First-principles data

compound & space group & method & remark & result \\
\hline
InHf4Sn2N3 & R-3m & r²SCAN & - & net moment per formula unit 0.00 μB \\
Ra$_2$BN$_2$H & Cmcm & r²SCANh & - & total magnetic moment 0.00 μB/formula unit \\
intermetallic Li$_3$Rh$_2$In$_3$ & R3m & r²SCAN & - & total spin moment per formula unit 0.00 μB \\
Fe(IO3)3 & P63 & r²SCAN+rVV10 & - & magnetic moment 0.00 μB/formula unit \\
tetragonal dimanganese boride & - & HSEsol & - & magnetic moment 6.8 μB/formula unit \\
intermetallic ThPd$_5$Au$_2$ & I4/mmm & r²SCAN & - & total magnetic moment per formula unit 0.00 μB \\
Sr3Ni4Pt2Zn6 & I4/mmm & r²SCAN+rVV10 & - & total spin moment 0.00 μB/formula unit \\
intermetallic Co$_5$Cu$_7$ & Cmmm & HSE12s & another spin order may be lower & total magnetic moment 10.70 μB per formula unit \\
zirconium tin oxide ZrSn$_2$O$_4$ & P4/mmm & r²SCAN+rVV10 & - & net moment per formula unit 0.00 μB \\
copper(I) bromide & P4$_2$/m & PBE+D3 & - & net magnetic moment 0.00 μB per formula unit \\
AgCaTeF & P4/nmm & vdW-DF-cx & - & magnetic moment per formula unit 0.00 μB \\
K2LiTlF6 & Fm-3m & r²SCAN & - & net magnetic moment 0.00 μB per formula unit \\
CuTe$_2$I & P2$_1$/c & r²SCAN+D3 & - & magnetic moment per formula unit 0.00 μB \\
Zn$_5$CN$_2$ & P-4m2 & r²SCAN+rVV10 & - & total magnetic moment per formula unit 0.00 μB \\
Cs$_{16}$BrF$_{15}$ & Fm-3m & r²SCAN & - & total magnetic moment 0.00 μB/formula unit \\
thallium barium chloride TlBaCl$_3$ & Pnma & GGA-PBE & - & net magnetic moment 0.00 μB per formula unit \\
intermetallic CoPt$_3$ & R-3m & HSE & - & net moment per formula unit 3.24 μB \\
Ag$_2$SeCl$_6$ & R-3 & r²SCAN+D4 & - & magnetic moment per formula unit 0.00 μB \\
tantalum platinum telluride TaPtTe$_5$ & Cmcm & r²SCAN+rVV10 & - & total magnetic moment 0.00 μB/formula unit \\
silver copper sulfide AgCu$_3$S$_5$ & R3m & r²SCAN+rVV10 & - & net magnetic moment 0.00 μB/formula unit \\
InGeSe$_3$ & R-3 & r²SCAN+rVV10 & - & net moment 0.00 μB/formula unit \\
magnesium manganese boride MgMnB$_4$ & P6/mmm & r²SCAN & the magnetic order is undecided & magnetic moment per formula unit 0.00 μB \\
intermetallic YPd$_2$Ga & Fm-3m & r²SCAN & - & magnetic moment 0.00 μB per formula unit \\
yttrium rhodium iridium boride YRhIr$_2$B$_2$ & Cmmm & r²SCAN & - & total magnetic moment per formula unit 0.00 μB \\